DFT results

[GGA-PBEsol] Ni₆VSi (space group P4/mmm), uniaxial [100] strain of -1.6%: volume = 10.5 A^3/atom
[r²SCAN] Ga₅InTi₄ (space group P4/m): PDOS(EF) of titanium 3d orbitals per eV per atom of Ti = 1.05, PDOS(EF) of indium 5s orbitals per eV per atom of In = 0.016, PDOS(EF) of indium 5p orbitals per eV per atom of In = 0.16, PDOS(EF) of gallium 4s orbitals per eV per atom of Ga = 0.025, PDOS(EF) of gallium 4p orbitals per eV per atom of Ga = 0.15
[r²SCAN] HfZr3Ir4Sb4 (space group P-42m): Debye temperature ΘD from the average sound velocity = 296.7 K
[r2SCAN shifted to the HSE06 gap] PdMgLa₂O₆ (space group P2₁/c): n (λ = 589 nm, E at 58° to c) = 2.35, refractive index along the b axis at 589 nm = 2.36, n (λ = 589 nm, E at 23° to a) = 2.38
[r²SCAN] InTi₃O (space group Cmcm): square root of the per-axis mean-square displacement (MSD) of Ti at 0 K = 0.042 angstrom, square root of the per-axis mean-square displacement (MSD) of In at 0 K = 0.035 angstrom, square root of the per-axis mean-square displacement (MSD) of O at 0 K = 0.053 angstrom
[r2SCAN shifted to the HSE06 gap with spin–orbit coupling] BiCdSrH (space group P4/nmm): theoretical optical absorption onset relative to Eg = 0.58 eV, direct absorption onset at α = 10 μm⁻¹ = 1.63 eV, direct contribution to the absorption coefficient at 589 nm = 28 per μm, photovoltaic efficiency limit of a 0.5 μm film from direct optical transitions = 5.7 %
[r²SCAN] Cd2ZnO3 (space group Imm2), at 300 K: phonon frequency below which 50% of the heat is carried for a grain size of 100 nm = 63 cm⁻¹, phonon frequency below which 90% of the heat is carried for a grain size of 100 nm = 151 cm⁻¹
[r2SCAN+rVV10] C₁₇H₁₁BCl₂F₂N₂O₂ (space group P1̄): Vzz(B) = -0.132 ×10²¹ V/m², quadrupole asymmetry parameter for boron = 0.11, magnitude of e²qQ/h at the B site = 0.129 MHz, maximum boron nuclear quadrupole resonance (NQR) frequency = 0.065 MHz
[r²SCAN] VSi₂O₆(0 0 1) surface (space group C2/c), film thickness 7.5 Å: net spin moment = 0.11 Bohr magnetons per atom
[r²SCAN] Y5MgS6 (space group C2/m): electronic density of states at the Fermi level N(EF) = 0.34 per eV per atom
[HSE] Ca2Si3O8 (space group C2/m), -0.5% biaxial strain in the (001) plane: theoretical smallest direct gap = 6.694 eV, median of the energy distribution of optical transitions = 14.96 eV, strain energy = 0.490 meV atom⁻¹, mean biaxial stress (tension positive) = -1.262 GPa
[HSE06 with spin–orbit coupling] In₀.₈₁₂₅Ga₀.₁₈₇₅P/In₀.₅₆₂₅Al₀.₄₃₇₅As, (001) orientation, at the in-plane lattice constant of GaAs₀.₆₂₅Sb₀.₃₇₅: ΔEc (In₀.₅₆₂₅Al₀.₄₃₇₅As relative to In₀.₈₁₂₅Ga₀.₁₈₇₅P) = 0.088 eV, ΔEv (In₀.₈₁₂₅Ga₀.₁₈₇₅P relative to In₀.₅₆₂₅Al₀.₄₃₇₅As) = -0.262 eV, theoretical energy gap of In₀.₈₁₂₅Ga₀.₁₈₇₅P = 1.490 eV, theoretical energy gap of In₀.₅₆₂₅Al₀.₄₃₇₅As = 1.317 eV
[r2SCAN+rVV10] SnMg₃Rb₄Cl₁₂ (space group Im3̄m): dNN(Mg–Cl) = 2.40 angstrom, dNN(Sn–Cl) = 2.71 angstrom, dNN(Rb–Cl) = 3.62 angstrom
[Boltzmann equation in r2SCAN] CdMg₂Se₃ (space group Cc): max/min LTC anisotropy at 300 K (DFT-r2SCAN + BTE) = 1.15, minimum principal component of κph(300 K) from the BTE at the r²SCAN level = 5.53 W/(m·K), average phonon linewidth-to-frequency ratio at 300 K from the Boltzmann transport equation with r2SCAN = 0.94 %, average κL at 300 K (BTE, r2SCAN) = 5.86 W/(m·K)
[r²SCAN] Ru₅Nb₂B₂Sb (space group P4/mbm): theoretical Eg (with SOC) = 0.00 eV
[LDA] Ga₄In₃P₇ (space group R3m) (remark: doubtful: it includes the strain energy of another functional's geometry): enthalpy of formation = -0.29 eV/atom